compound & symmetry & functional & result \\
\hline
galena (PbS) & #225 & DFT-PBEsol & unit cell volume (8 atoms) 206.1 Å³ \\
Na6OSe2 & I4/mmm & HSE06+D3 & unit cell volume 346.5 Å³; number of formula units Z 2 \\
CdTa2Mo & #123 & DFT-PBEsol & unit cell volume 70.16 Å³; number of atoms in the cell 4 \\
BaMnCoP2 & #119 & DFT-r2SCAN & unit cell volume 179.4 Å³; number of atoms in the cell 10; volume per atom 17.94 Å³ \\
hemimorphite (Zn4Si2O7(OH)2·H2O) & - & DFT-HSE06 & unit cell volume 466.4 Å³; number of atoms in the cell 40 \\
Rb6PdGe2 & #166 & DFT-PBEsol & unit cell volume (hexagonal axes) 1067 Å³; number of atoms in the cell 27 \\
Sc2O2S & #164 & DFT-r2SCAN & unit cell volume 68.06 Å³; number of formula units Z 1 \\
NaCl-type ScS & - & DFT-r2SCAN & unit cell volume (Z = 4) 141.3 Å³; volume per atom 17.66 Å³ \\